CoNiSn₄ in #166 was studied in BEEF-vdW, where its density of states within about 0.2 eV of the Fermi level equals 0.482 states/eV per atom. YAgS₂ in #25 was studied in rSCAN, where its density of states within about 0.2 eV of the Fermi level equals 0.080 states/eV per atom. Sc₃RuPt₂ in #123 was studied in PBEsol, where its density of states within about 0.2 eV of the Fermi level equals 0.369 states/eV per atom, its shear modulus (Hill average) equals 58.67 GPa, its Young's modulus (Hill average) equals 156.6 GPa, its elastic constant C11 equals 220.4 GPa, its elastic constant C12 equals 143.0 GPa and its elastic constant C13 equals 111.1 GPa. Within OFR2, rutile vanadium dioxide (-1.2% uniaxial strain along [110]) is found to have a density of states within about 0.2 eV of the Fermi level of 0.476 states/eV per atom, a spin polarisation near the Fermi level of 99.94 % and a largest spin moment on one atom of 1.082 μB. Within rev-vdW-DF2, As2Te5 in C2/m (-1% biaxial strain in the (100) plane) is found to have a density of states within about 0.2 eV of the Fermi level of 0.124 states/eV per atom, an energy relative to the unstrained cell of 1.466 meV/atom and a mean in-plane stress, positive in tension of -0.751 GPa. MoPt2-type VPt2 in Immm (-0.75% biaxial strain in the (010) plane) was studied in HSE06, where its density of states within about 0.2 eV of the Fermi level equals 0.472 states/eV per atom, its mean Fermi velocity equals 6.777 10⁵ m/s, its energy relative to the unstrained cell equals 1.627 meV/atom and its mean in-plane stress, positive in tension equals -2.652 GPa. Within r2SCAN+SOC, Mg₂HfPt₃ in #123 is found to have a density of states within about 0.2 eV of the Fermi level of 0.335 states/eV per atom. PtNi₂CuAl₄ (110) in #99 (4.1 Å film) was studied in r2SCAN+rVV10, where its density of states within about 0.2 eV of the Fermi level equals 0.371 states/eV per atom.